We ran AFQMC on cubic CaO3Si perovskite (space group Pm-3m, #221) and found that its cell volume (5 atoms) is 45.72 Å³ and its volume per atom is 9.145 Å³.
We ran HSE on Ba2SrMgAg2 (space group I4/mmm) and found that its cell volume V (Z = 4) is 863.6 Å³.
When CdSe5Zn4 (space group I-4m2, #119) is calculated with r2SCAN+rVV10, the cell volume is 471.8 Å³ and the number of formula units Z is 2.
When NiPdSn4 (space group R-3m, #166) is calculated with PET-OMat-S (machine-learned potential), the unit cell volume (hexagonal axes, Z = 3) is 399.5 Å³ and the volume per atom is 22.19 Å³.
When In3Te2 (space group P-3m1, #164) is calculated with r2SCAN+rVV10, the cell volume is 610.4 Å³ and the number of atoms in the cell is 20.
We ran rVV10 on Bi2O4Sr3Te2 (space group R-3m, #166) and found that its volume of the unit cell (hexagonal axes, Z = 3) is 740.0 Å³.
We ran HSE06+D3 on BrHoSe (space group Pmmn, #59) and found that its unit cell volume is 173.2 Å³ and its number of formula units Z is 2.
We ran HSEsol on Cu2GeSe4Zn (space group I-4, #82) and found that its unit cell volume is 341.0 Å³ and its number of atoms in the cell is 16.